Computed values

Calculations on CrMoSi (No. 62) (u: 6.5, double counting: fixed, bands: r2scan, kelvin: 600) with r²SCAN+DMFT at 600 K with U = 6.5 eV and a fixed double counting yield a relative DMFT spectral weight of the magnetic ions at the poorer gap edge (taken as 0 for no gap or a gap set by a wide band) of 0.00 %.
With PBEsol+DMFT at 600 K, we obtain for TcSr2O4 (No. 139) a relative DMFT spectral weight of the magnetic ions at the poorer gap edge (taken as 0 for no gap or a gap set by a wide band) of 68 %.
Calculations on FeNiSe4 (No. 10) (double counting: fixed, bands: r2scan, kelvin: 600) with r²SCAN+DMFT at 600 K with a fixed double counting yield a relative DMFT spectral weight of the magnetic ions at the poorer gap edge (taken as 0 for no gap or a gap set by a wide band) of 0.00 %.
With PBEsol+DMFT at 600 K with a fixed double counting, we obtain for Mn3Ga2Al (Cmmm) a relative DMFT spectral weight of the magnetic ions at the poorer gap edge (taken as 0 for no gap or a gap set by a wide band) of 0.00 % and an average long-lived magnetic moment of the Mn atoms from DMFT of 2.81 μ_B.
Calculations on Dy3Co6Ge5 (Immm) with r²SCAN+DMFT at 600 K with a fixed double counting (remark: 4f levels left out) yield a relative DMFT spectral weight of the magnetic ions at the poorer gap edge (taken as 0 for no gap or a gap set by a wide band) of 0.00 %.
Calculations on Pd2Co2Te (No. 43) (double counting: fixed, bands: pbesol, kelvin: 600) with PBEsol+DMFT at 600 K with a fixed double counting yield a relative DMFT spectral weight of the magnetic ions at the poorer gap edge (taken as 0 for no gap or a gap set by a wide band) of 0.00 %.
Calculations on MnTi (No. 221) with r²SCAN+DMFT at 600 K with a fixed double counting yield a relative DMFT spectral weight of the magnetic ions at the poorer gap edge (taken as 0 for no gap or a gap set by a wide band) of 0.00 % and an average long-lived magnetic moment of the Mn atoms from DMFT of 0.49 μ_B.
Calculations on Sn4Mn8MoNb3 (No. 221) (double counting: fixed, bands: r2scan, kelvin: 600) with r²SCAN+DMFT at 600 K with a fixed double counting yield a relative DMFT spectral weight of the magnetic ions at the poorer gap edge (taken as 0 for no gap or a gap set by a wide band) of 0.00 %.
Calculations on NbSc3O (No. 221) with PBEsol+DMFT at 600 K with a fixed double counting yield a relative DMFT spectral weight of the magnetic ions at the poorer gap edge (taken as 0 for no gap or a gap set by a wide band) of 0.00 %.
With PBEsol+DMFT at 600 K with a fixed double counting, we obtain for hexagonal nickel antimonide a relative DMFT spectral weight of the magnetic ions at the poorer gap edge (taken as 0 for no gap or a gap set by a wide band) of 0.00 %.
Calculations on Ti5O2 (No. 15) with PBEsol+DMFT at 600 K with a fixed double counting yield a relative DMFT spectral weight of the magnetic ions at the poorer gap edge (taken as 0 for no gap or a gap set by a wide band) of 0.00 %.
With PBEsol+DMFT at 600 K with a fixed double counting, we obtain for Ti2Nb3Te4 (C2/m) (double counting: fixed, bands: pbesol, kelvin: 600) a relative DMFT spectral weight of the magnetic ions at the poorer gap edge (taken as 0 for no gap or a gap set by a wide band) of 0.00 %.
Calculations on AuPd2Fe (No. 123) with r²SCAN+DMFT at 600 K with a fixed double counting yield a relative DMFT spectral weight of the magnetic ions at the poorer gap edge (taken as 0 for no gap or a gap set by a wide band) of 0.00 % and an average long-lived magnetic moment of the Fe atoms from DMFT of 2.91 μ_B.
Calculations on CuCoFe2 (No. 225) (u: 7.0, double counting: fixed, bands: pbesol, kelvin: 600) with PBEsol+DMFT at 600 K with U = 7 eV and a fixed double counting yield a relative DMFT spectral weight of the magnetic ions at the poorer gap edge (taken as 0 for no gap or a gap set by a wide band) of 0.00 %.
Calculations on Pd8Co (No. 139) with PBEsol+DMFT at 600 K with a fixed double counting yield a relative DMFT spectral weight of the magnetic ions at the poorer gap edge (taken as 0 for no gap or a gap set by a wide band) of 0.00 %.
Calculations on SnCo2Fe2Ti2Ge (No. 115) (double counting: fixed, bands: pbesol, kelvin: 600) with PBEsol+DMFT at 600 K with a fixed double counting yield a relative DMFT spectral weight of the magnetic ions at the poorer gap edge (taken as 0 for no gap or a gap set by a wide band) of 0.00 %.
With r²SCAN+DMFT at 600 K with J = 0.1 eV and a fixed double counting, we obtain for Pd6NiSr2 (No. 166) (j: 0.1, double counting: fixed, bands: r2scan, kelvin: 600) a relative DMFT spectral weight of the magnetic ions at the poorer gap edge (taken as 0 for no gap or a gap set by a wide band) of 0.00 %.
With r²SCAN+DMFT at 600 K with a fixed double counting, we obtain for Os3Mn (No. 194) a relative DMFT spectral weight of the magnetic ions at the poorer gap edge (taken as 0 for no gap or a gap set by a wide band) of 0.00 % and an average long-lived magnetic moment of the Mn atoms from DMFT of 0.34 μ_B.
Calculations on Th3Cr2N6 (No. 139) with PBEsol+DMFT at 600 K yield a relative DMFT spectral weight of the magnetic ions at the poorer gap edge (taken as 0 for no gap or a gap set by a wide band) of 0.00 %.
With PBEsol+DMFT at 600 K with U = 2.9 eV, J = 0.48 eV and a fixed double counting, we obtain for Ta3S2 (I4/mmm) (u: 2.9, j: 0.48, double counting: fixed, bands: pbesol, kelvin: 600) a relative DMFT spectral weight of the magnetic ions at the poorer gap edge (taken as 0 for no gap or a gap set by a wide band) of 0.00 %.
With PBEsol+DMFT at 600 K with a fixed double counting, we obtain for Mn3Ti2Sb (No. 164) (double counting: fixed, bands: pbesol, kelvin: 600) a relative DMFT spectral weight of the magnetic ions at the poorer gap edge (taken as 0 for no gap or a gap set by a wide band) of 0.00 %.
Calculations on FeB-type manganese monoboride (No. 62) with r²SCAN+DMFT at 600 K with a fixed double counting yield a relative DMFT spectral weight of the magnetic ions at the poorer gap edge (taken as 0 for no gap or a gap set by a wide band) of 0.00 %.
With PBEsol+DMFT at 600 K with J = 0.2 eV and a fixed double counting, we obtain for Rh2CoSr2 (No. 164) (j: 0.2, double counting: fixed, bands: pbesol, kelvin: 600) a relative DMFT spectral weight of the magnetic ions at the poorer gap edge (taken as 0 for no gap or a gap set by a wide band) of 0.00 %.
With PBEsol+DMFT at 600 K with J = 0.3 eV and a fixed double counting, we obtain for CrTi4C4 (No. 87) (j: 0.3, double counting: fixed, bands: pbesol, kelvin: 600) a relative DMFT spectral weight of the magnetic ions at the poorer gap edge (taken as 0 for no gap or a gap set by a wide band) of 0.00 %.